{"compound": "C30H18O6", "space_group": "P-1, no. 2", "method": "r2SCAN+rVV10", "45 component of the elastic stiffness tensor in Voigt notation [GPa]": -1.8, "46 component of the elastic stiffness tensor in Voigt notation [GPa]": -0.4, "56 component of the elastic stiffness tensor in Voigt notation [GPa]": -0.9}
{"compound": "Ba2Cu2Se2S", "space_group": "C2/m", "method": "r2SCAN+rVV10", "11 component of the elastic stiffness tensor in Voigt notation [GPa]": 105, "12 component of the elastic stiffness tensor in Voigt notation [GPa]": 18.9, "13 component of the elastic stiffness tensor in Voigt notation [GPa]": 35.6, "22 component of the elastic stiffness tensor in Voigt notation [GPa]": 107, "23 component of the elastic stiffness tensor in Voigt notation [GPa]": 46.7, "33 component of the elastic stiffness tensor in Voigt notation [GPa]": 80.6}
{"compound": "Cl3Gd2N", "space_group": "Pbcn, no. 60", "method": "r2SCAN meta-GGA", "44 component of the elastic stiffness tensor in Voigt notation [GPa]": 13.7, "55 component of the elastic stiffness tensor in Voigt notation [GPa]": 20.6, "66 component of the elastic stiffness tensor in Voigt notation [GPa]": 37.7}
{"compound": "Be3Fe4O12SeSi3", "space_group": "P2, no. 3", "method": "r2SCAN+U", "46 component of the elastic stiffness tensor in Voigt notation [GPa]": -3.7}